First-principles data

| Crystal | Symmetry | System | Functional | Average volume per atom [Å³/atom] |
|---|---|---|---|---|
| BaSrTe<sub>2</sub> | R-3m | under uniaxial strain of +1.5% in the [11-20] direction | SG4 | 39.1 |